Within r2SCAN+rVV10, Tl5AcS4 (space group C2/m) is found to have an energy above the ground-state hull of 35 meV/atom, a cohesive energy of 3.71 eV atom⁻¹, a volumetric mass density of 7.62 g/cm^3 and a DFT+SOC formation energy of -0.862 eV atom⁻¹.

Within r2SCAN, triclinic Na$_{4}$Sn$_{4}$(C$_{2}$O$_{4}$)$_{3}$F$_{6}$ (space group No. 2) is found to have a formation energy from the elements of -1.8 eV atom⁻¹.

Hf6PtAs2 (space group P-62m) was studied in r2SCAN, where its electronic density of states at the Fermi level N(E$_{F}$) equals 0.53 per eV per atom.

Within PBEsol, monoclinic InGa$_{3}$NSb$_{3}$ (space group No. 8) is found to have a D(E) averaged from about 0.2 eV below to about 0.2 eV above E$_{F}$ of 0.354 states/eV per atom.